Calculated properties

compound, space group, functional, result
LiSnN, P63mc, mBEEF, conventional cell volume 89.42 Å³; number of formula units Z 2; volume per atom 14.90 Å³
rhombohedral zinc cadmium hafnium oxide Zn3CdHfO6, "R3m, No. 160", PBEsol, conventional cell volume (hexagonal axes) 432.0 Å³; number of formula units Z 3; volume per atom 13.09 Å³
lautite (CuAsS), Pnma, r2SCAN+rVV10, conventional cell volume (12 atoms) 228.1 Å³
orthorhombic Co-Ga compound Co3Ga16, "Ccce, No. 68", r2SCAN, conventional cell volume 1183 Å³; number of atoms in the cell 76
orthorhombic cadmium beryllium telluride Cd2BeTe3, "Cmc21, No. 36", HSE06, conventional cell volume (Z = 4) 726.5 Å³; volume per atom 30.27 Å³
BaScAgSe3, P21/m, PBEsol, conventional cell volume 299.2 Å³; number of atoms in the cell 12
RaThBr6, P-1, r2SCAN+rVV10, conventional cell volume 521.8 Å³; number of formula units Z 2
CsTlTe, P3m1, MS2, conventional cell volume (3 atoms) 135.5 Å³; volume per atom 45.16 Å³
cubic barium scandium bismuth oxide Ba2ScBiO6, "Fm-3m, No. 225", PBEsol, conventional cell volume 582.8 Å³; number of formula units Z 4
hexagonal tungsten molybdenum carbide WMo2C3, "P-6m2, No. 187", PBEsol, conventional cell volume (Z = 1) 61.20 Å³
orthorhombic Ca3GeO4Cl2, "Pnma, No. 62", r2SCAN, conventional cell volume (Z = 4) 688.0 Å³
monoclinic silver beryllium aluminum telluride AgBeAlTe3, "Cc, No. 9", HSE06, conventional cell volume 663.6 Å³; number of formula units Z 4; volume per atom 27.65 Å³
cubic Ni-Hg compound Ni7Hg, "Fm-3m, No. 225", TM, conventional cell volume 371.5 Å³; number of atoms in the cell 32
TaInSe2, P-6m2, PBE, conventional cell volume 98.17 Å³; number of formula units Z 1
K2BiSbS4, C2/m, PBEsol, conventional cell volume 416.1 Å³; number of formula units Z 2; volume per atom 26.00 Å³
cubic Ca-Li compound CaLi, "Pm-3m, No. 221", mBEEF, conventional cell volume (Z = 1) 63.22 Å³
monoclinic Po2TeSe6, "C2/m, No. 12", r2SCAN+D4, conventional cell volume (18 atoms) 531.0 Å³
ScYAl2O6, I-42m, PBEsol, conventional cell volume (20 atoms) 193.2 Å³
trigonal NaSr2(SO4)(SeO4)(OH), "P3121, No. 152", r2SCAN, conventional cell volume (Z = 3) 606.6 Å³
triclinic Cs4Tl4Te4SeS, "P-1, No. 2", r2SCAN, conventional cell volume 606.7 Å³; number of atoms in the cell 14; volume per atom 43.34 Å³
monoclinic Ti2SSe3, "Pm, No. 6", rVV10, conventional cell volume (6 atoms) 130.8 Å³; volume per atom 21.81 Å³
Co2Ni2GeSi3, Pm, RPBE, conventional cell volume 100.7 Å³; number of formula units Z 1
NbF5, I4/m, PBE+D3(BJ), conventional cell volume (Z = 2) 175.4 Å³; volume per atom 14.62 Å³
monoclinic protactinium vanadium sulfide Pa2VS5, "C2/c, No. 15", r2SCAN, conventional cell volume (32 atoms) 663.4 Å³